Calculated properties

Calculations on Rb2Al2Sb3 (C2/m) with r2SCAN+rVV10 yield a DOS(EF) of 0.21 per eV per atom. With r2SCAN, we obtain for BaCa3Zn4 (P4/mmm) a DOS(EF) of 0.69 per eV per atom. With r2SCAN, we obtain for VWCr14 (Cmmm) a DOS(EF) of 0.22 per eV per atom. Calculations on VIr6Al5 (Immm) with r2SCAN yield a DOS(EF) of 0.16 per eV per atom. Calculations on Ba2Sr3Al6 (P-6m2) with r2SCAN yield a DOS(EF) of 0.65 per eV per atom. Calculations on Ba2CuGa3Sn4 (P-4m2) with r2SCAN yield a DOS(EF) of 0.33 per eV per atom. With r2SCAN, we obtain for Mg3Au4Al2 (C2/m) a DOS(EF) of 0.27 per eV per atom. With r2SCAN, we obtain for ZrNi4Ga (F-43m) a DOS(EF) of 0.81 per eV per atom. Calculations on MgPd4Ga3 (R3) with r2SCAN yield a DOS(EF) of 0.40 per eV per atom. Calculations on BaLaAuSi3 (Fmmm) with r2SCAN yield a DOS(EF) of 0.53 per eV per atom. With r2SCAN, we obtain for Pd5CuAs (P4/mmm) a DOS(EF) of 0.41 per eV per atom. With r2SCAN+rVV10, we obtain for BaAu3Sb (Cmcm) a DOS(EF) of 0.29 per eV per atom. With r2SCAN, we obtain for Ti5Pd6Zn (Immm) a DOS(EF) of 0.78 per eV per atom. Calculations on HfPdIn (P-62c) with r2SCAN yield a DOS(EF) of 0.36 per eV per atom. With r2SCAN, we obtain for Gd2YMg3RhIr2 (Amm2) a DOS(EF) of 0.45 per eV per atom. Calculations on K3TlNp2Te6 (C2/m) with r2SCAN+rVV10 yield a DOS(EF) of 0.27 per eV per atom.